HSE06 gives As2AuGa3Se2 (P-4m2, No. 115) a cell volume V of 190.5 Å³, a number of atoms in the cell of 8 and a volume per atom of 23.81 Å³.